tetragonal HoBi2O4Br (space group P4/mmm, no. 123), at 300 K
functional: r²SCAN
phonon frequency below which 50% of the heat is carried: 58 cm^-1
phonon frequency below which 90% of the heat is carried: 289 cm^-1

orthorhombic Ca2MgBi2 (space group Cmc21, no. 36), at 300 K
functional: r2SCAN+rVV10
phonon frequency below which 50% of the heat is carried: 28 cm^-1
phonon frequency below which 90% of the heat is carried: 77 cm^-1

tetragonal AgZn2AlO4 (space group I-42m, no. 121), at 300 K
functional: r²SCAN
phonon frequency below which 50% of the heat is carried: 72 cm^-1
phonon frequency below which 90% of the heat is carried: 170 cm^-1

orthorhombic BaMgSn (space group Pnma, no. 62), at 300 K
functional: r²SCAN
phonon frequency below which 50% of the heat is carried: 43 cm^-1
phonon frequency below which 90% of the heat is carried: 77 cm^-1